Compound & Space group & Method & Formation energy [eV/atom] \\
\hline
Pb₃S & I4/mmm & r2SCAN+rVV10 & -0.12 \\
RbK3Mo2O8 & P-3m1 & r2SCAN & -2.23 \\
AsNTi₂ & R3m & r2SCAN+D3(BJ) & -1.47 \\
Ir₂NiSc₄ & R3̄m & r2SCAN & -0.85 \\
AgBi₃Sn₂ & Cc & PET-MAD-S 1.6 (machine-learned potential) & 0.15 \\
AgIr₃Sb₄Sr₂ & P4̄m2 & r2SCAN & -0.55 \\
Cu₃Mg₂ & Cmce & r2SCAN & -0.04 \\
As₂Ba₃GaLiO₅Sc₂ & I4̄m2 & r2SCANh & -2.62 \\